Calculated properties

crystal & symmetry & theory & net spin moment [μ_B/atom] \\
\hline
CrNi5 & P-62m & r²SCAN & 0.92 \\